DFT results

Crystal & Space group & System & Functional & Free-carrier plasma frequency ω$_p$ [eV] \\
\hline
Ti$_5$Al$_3$C & P6$_3$/mcm & - & r2SCAN, from the optical spectrum & 2.46 \\
Ni$_7$B$_3$ & P6$_3$mc & wavelength: 633, thickness: 10 & r2SCAN, from the optical spectrum & 3.07 \\